{"compound": "MoIrCo₅Al", "space_group": "Amm2", "system": "(100) biaxial strain, ε = -1%", "method": "r2SCAN meta-GGA", "maximum first-shell bond length around molybdenum [angstrom]": 2.639, "(100) out-of-plane strain [%]": 0.682}